DFT results

* AuPd3Sn (space group #63): r²SCAN plasma frequency 4.98 eV, rms Fermi velocity 6.69 ×10⁵ m/s, resistivity times mean free path 14.3 ×10⁻¹⁶ Ω m², lowest plasma frequency 4.32 eV, highest plasma frequency 5.93 eV, resistivity times mean free path along best axis 10.8 ×10⁻¹⁶ Ω m²
* AlB2CoFe (space group #38): r²SCAN plasma frequency 3.61 eV, rms Fermi velocity 3.14 ×10⁵ m/s, resistivity times mean free path 15.9 ×10⁻¹⁶ Ω m², lowest plasma frequency 2.45 eV, highest plasma frequency 4.14 eV, resistivity times mean free path along best axis 12.3 ×10⁻¹⁶ Ω m²
* MgPd2Si (space group Cmcm): r²SCAN plasma frequency 4.93 eV, rms Fermi velocity 7.14 ×10⁵ m/s, resistivity times mean free path 15.5 ×10⁻¹⁶ Ω m², lowest plasma frequency 4.29 eV, highest plasma frequency 5.64 eV, resistivity times mean free path along best axis 12.6 ×10⁻¹⁶ Ω m²
* CaAuGaAl (space group C2/m): r²SCAN plasma frequency 4.59 eV, rms Fermi velocity 7.66 ×10⁵ m/s, resistivity times mean free path 18.9 ×10⁻¹⁶ Ω m², lowest plasma frequency 4.07 eV, highest plasma frequency 5.36 eV, resistivity times mean free path along best axis 13.9 ×10⁻¹⁶ Ω m²
* Ca5Zn3 (space group #140): r²SCAN plasma frequency 2.86 eV, rms Fermi velocity 3.10 ×10⁵ m/s, resistivity times mean free path 20.7 ×10⁻¹⁶ Ω m², lowest plasma frequency 2.66 eV, highest plasma frequency 2.96 eV, resistivity times mean free path along best axis 19.2 ×10⁻¹⁶ Ω m²
* Tl3YSn2Se6 (space group C2/m): r2SCAN+rVV10 plasma frequency 2.04 eV, rms Fermi velocity 2.97 ×10⁵ m/s, resistivity times mean free path 37.7 ×10⁻¹⁶ Ω m², lowest plasma frequency 1.67 eV, highest plasma frequency 2.47 eV, resistivity times mean free path along best axis 25.5 ×10⁻¹⁶ Ω m²
* B4Ti3W3 (space group #38): r²SCAN plasma frequency 3.95 eV, rms Fermi velocity 4.66 ×10⁵ m/s, resistivity times mean free path 15.4 ×10⁻¹⁶ Ω m², lowest plasma frequency 3.05 eV, highest plasma frequency 5.25 eV, resistivity times mean free path along best axis 8.96 ×10⁻¹⁶ Ω m²
* MnCoPt6 (space group P4/mmm): r²SCAN plasma frequency 4.82 eV, rms Fermi velocity 3.99 ×10⁵ m/s, resistivity times mean free path 9.04 ×10⁻¹⁶ Ω m², lowest plasma frequency 4.33 eV, highest plasma frequency 5.04 eV, resistivity times mean free path along best axis 8.42 ×10⁻¹⁶ Ω m²
* CaCu2Pd4 (space group #139): r²SCAN plasma frequency 4.01 eV, rms Fermi velocity 5.56 ×10⁵ m/s, resistivity times mean free path 17.7 ×10⁻¹⁶ Ω m², lowest plasma frequency 3.61 eV, highest plasma frequency 4.71 eV, resistivity times mean free path along best axis 12.8 ×10⁻¹⁶ Ω m²
* Ba4Ga3Sn (space group #25): r²SCAN plasma frequency 1.88 eV, rms Fermi velocity 2.93 ×10⁵ m/s, resistivity times mean free path 45.0 ×10⁻¹⁶ Ω m², lowest plasma frequency 0.76 eV, highest plasma frequency 2.39 eV, resistivity times mean free path along best axis 28.5 ×10⁻¹⁶ Ω m²
* Ce2Ni2Zn (space group #71): r²SCAN plasma frequency 1.62 eV, rms Fermi velocity 1.30 ×10⁵ m/s, resistivity times mean free path 28.7 ×10⁻¹⁶ Ω m², lowest plasma frequency 1.48 eV, highest plasma frequency 1.79 eV, resistivity times mean free path along best axis 25.0 ×10⁻¹⁶ Ω m²
* Al2RuSc (space group #11): r²SCAN plasma frequency 3.52 eV, rms Fermi velocity 4.36 ×10⁵ m/s, resistivity times mean free path 18.3 ×10⁻¹⁶ Ω m², lowest plasma frequency 3.11 eV, highest plasma frequency 4.03 eV, resistivity times mean free path along best axis 13.1 ×10⁻¹⁶ Ω m²
* NbRh2 (space group #65): r²SCAN plasma frequency 4.09 eV, rms Fermi velocity 4.14 ×10⁵ m/s, resistivity times mean free path 13.7 ×10⁻¹⁶ Ω m², lowest plasma frequency 3.56 eV, highest plasma frequency 4.75 eV, resistivity times mean free path along best axis 9.76 ×10⁻¹⁶ Ω m²
* Ca2IrPtSn4 (space group #38): r²SCAN plasma frequency 4.04 eV, rms Fermi velocity 6.35 ×10⁵ m/s, resistivity times mean free path 20.5 ×10⁻¹⁶ Ω m², lowest plasma frequency 3.71 eV, highest plasma frequency 4.20 eV, resistivity times mean free path along best axis 17.7 ×10⁻¹⁶ Ω m²
* Ca2PdGa3 (space group Cm): r²SCAN plasma frequency 4.03 eV, rms Fermi velocity 6.45 ×10⁵ m/s, resistivity times mean free path 21.0 ×10⁻¹⁶ Ω m², lowest plasma frequency 2.93 eV, highest plasma frequency 4.60 eV, resistivity times mean free path along best axis 15.5 ×10⁻¹⁶ Ω m²
* AuPu2Tc (space group #123): r²SCAN plasma frequency 3.78 eV, rms Fermi velocity 3.00 ×10⁵ m/s, resistivity times mean free path 13.6 ×10⁻¹⁶ Ω m², lowest plasma frequency 3.28 eV, highest plasma frequency 4.00 eV, resistivity times mean free path along best axis 12.1 ×10⁻¹⁶ Ω m²
* La6ScSe8 (space group #225): r2SCAN+rVV10 plasma frequency 3.13 eV, rms Fermi velocity 4.77 ×10⁵ m/s, resistivity times mean free path 26.4 ×10⁻¹⁶ Ω m²
* Al4Cu3La2Zn (space group #115): r²SCAN plasma frequency 4.44 eV, rms Fermi velocity 5.08 ×10⁵ m/s, resistivity times mean free path 14.0 ×10⁻¹⁶ Ω m², lowest plasma frequency 3.53 eV, highest plasma frequency 4.83 eV, resistivity times mean free path along best axis 12.0 ×10⁻¹⁶ Ω m²
* Ir2Ni2W (space group #12): r²SCAN plasma frequency 4.39 eV, rms Fermi velocity 2.97 ×10⁵ m/s, resistivity times mean free path 8.83 ×10⁻¹⁶ Ω m², lowest plasma frequency 3.96 eV, highest plasma frequency 4.88 eV, resistivity times mean free path along best axis 7.75 ×10⁻¹⁶ Ω m²
* Ga4La2RhSn2 (space group #139): r²SCAN plasma frequency 4.00 eV, rms Fermi velocity 5.75 ×10⁵ m/s, resistivity times mean free path 18.5 ×10⁻¹⁶ Ω m², lowest plasma frequency 3.77 eV, highest plasma frequency 4.10 eV, resistivity times mean free path along best axis 17.6 ×10⁻¹⁶ Ω m²
* Dy3Ni6Si2 (space group #229): r²SCAN plasma frequency 1.34 eV, rms Fermi velocity 2.19 ×10⁵ m/s, resistivity times mean free path 65.2 ×10⁻¹⁶ Ω m²
* PdSn2 (space group #142): r²SCAN plasma frequency 4.92 eV, rms Fermi velocity 7.87 ×10⁵ m/s, resistivity times mean free path 16.9 ×10⁻¹⁶ Ω m², lowest plasma frequency 3.69 eV, highest plasma frequency 5.44 eV, resistivity times mean free path along best axis 14.3 ×10⁻¹⁶ Ω m²
* GdMgPt (space group #189): r²SCAN plasma frequency 3.13 eV, rms Fermi velocity 3.64 ×10⁵ m/s, resistivity times mean free path 20.4 ×10⁻¹⁶ Ω m², lowest plasma frequency 2.52 eV, highest plasma frequency 4.10 eV, resistivity times mean free path along best axis 12.3 ×10⁻¹⁶ Ω m²
* LaAu4In5 (space group C2/m): r²SCAN plasma frequency 4.60 eV, rms Fermi velocity 6.88 ×10⁵ m/s, resistivity times mean free path 17.2 ×10⁻¹⁶ Ω m², lowest plasma frequency 3.48 eV, highest plasma frequency 5.73 eV, resistivity times mean free path along best axis 11.6 ×10⁻¹⁶ Ω m²
* FeIrNb14 (space group #123): r²SCAN plasma frequency 6.06 eV, rms Fermi velocity 5.49 ×10⁵ m/s, resistivity times mean free path 7.97 ×10⁻¹⁶ Ω m², lowest plasma frequency 5.92 eV, highest plasma frequency 6.13 eV, resistivity times mean free path along best axis 7.79 ×10⁻¹⁶ Ω m²
* C3Cr2Ti2 (space group #12): r²SCAN plasma frequency 2.55 eV, rms Fermi velocity 2.38 ×10⁵ m/s, resistivity times mean free path 19.9 ×10⁻¹⁶ Ω m², lowest plasma frequency 2.14 eV, highest plasma frequency 2.73 eV, resistivity times mean free path along best axis 17.3 ×10⁻¹⁶ Ω m²
* FeLa4Zn (space group #15): r²SCAN plasma frequency 1.87 eV, rms Fermi velocity 2.05 ×10⁵ m/s, resistivity times mean free path 31.5 ×10⁻¹⁶ Ω m², lowest plasma frequency 1.82 eV, highest plasma frequency 1.92 eV, resistivity times mean free path along best axis 30.1 ×10⁻¹⁶ Ω m²
* Heusler MgNi2Sn: r²SCAN plasma frequency 6.54 eV, rms Fermi velocity 7.03 ×10⁵ m/s, resistivity times mean free path 8.23 ×10⁻¹⁶ Ω m²
* YTi6Sn4 (space group R-3m): r²SCAN plasma frequency 2.48 eV, rms Fermi velocity 2.80 ×10⁵ m/s, resistivity times mean free path 24.3 ×10⁻¹⁶ Ω m², lowest plasma frequency 1.83 eV, highest plasma frequency 2.75 eV, resistivity times mean free path along best axis 20.5 ×10⁻¹⁶ Ω m²
* Al8CaFe4 (space group #139): r²SCAN plasma frequency 3.96 eV, rms Fermi velocity 4.38 ×10⁵ m/s, resistivity times mean free path 15.9 ×10⁻¹⁶ Ω m², lowest plasma frequency 3.15 eV, highest plasma frequency 4.31 eV, resistivity times mean free path along best axis 13.7 ×10⁻¹⁶ Ω m²
* Ba3Bi4Pd2 (space group #12): r2SCAN+rVV10 plasma frequency 1.33 eV, rms Fermi velocity 3.50 ×10⁵ m/s, resistivity times mean free path 107 ×10⁻¹⁶ Ω m², lowest plasma frequency 0.67 eV, highest plasma frequency 1.61 eV, resistivity times mean free path along best axis 80.6 ×10⁻¹⁶ Ω m²
* SrPd3Ge2 (space group Imma): r²SCAN plasma frequency 3.36 eV, rms Fermi velocity 4.39 ×10⁵ m/s, resistivity times mean free path 20.9 ×10⁻¹⁶ Ω m², lowest plasma frequency 2.81 eV, highest plasma frequency 3.78 eV, resistivity times mean free path along best axis 17.2 ×10⁻¹⁶ Ω m²